Computed values

* neodymium aluminium borate (NdAl3(BO3)4) in R32, rhombohedral: GGA-PBE formation energy -2.8 eV/atom
* Zr2HfC3 in P-3m1, trigonal: GGA-PBEsol formation energy -1.0 eV/atom
* CrTiO4 in I4_1md, tetragonal: r²SCAN formation energy -2.7 eV/atom
* NaMgBO3 in C2/c, monoclinic: GGA-PBE formation energy -2.4 eV/atom
* Sc3SiS2 in Immm, orthorhombic: r²SCAN formation energy -1.7 eV/atom
* L12 LuAl3: SevenNet-0 (machine-learned potential) formation energy -0.4 eV/atom
* Th2Bi in I4/mmm, tetragonal: r²SCAN formation energy -0.5 eV/atom
* PdSeS in P2_1/c, monoclinic: MACE-MPA-0 (machine-learned potential) (remark: doubtful: it relaxed to a cell whose proportions differ from the given one's by over 8%) formation energy -0.3 eV/atom
* MgAgSn in R-3m, rhombohedral: r²SCAN formation energy 0.0 eV/atom
* TiP-type HfAs in P63/mmc: r²SCAN formation energy -1.2 eV/atom
* K2LiTlF6 in Fm-3m, cubic: r²SCAN formation energy -2.7 eV/atom
* TlVF4 in P2_1/m, monoclinic: r2SCAN+U formation energy -2.8 eV/atom
* La2Co2O5 in Ima2, orthorhombic: r2SCAN+U formation energy -2.6 eV/atom
* Hg2As3Br in C2/c, monoclinic: r2SCAN+rVV10 formation energy -0.2 eV/atom
* GdMgAu2 in Fm-3m, cubic: r2SCAN+rVV10 formation energy -0.7 eV/atom
* Ag3Pt in Pm-3m, cubic: revTPSS (remark: doubtful: it includes the strain energy of another functional's geometry) formation energy 0.0 eV/atom